First-principles data

HfSe2 on HfS3 by HSE06 with r²SCAN's spin-orbit shift → calculated band gap of HfS₃ 1.94 eV, calculated band gap of HfSe₂ 1.13 eV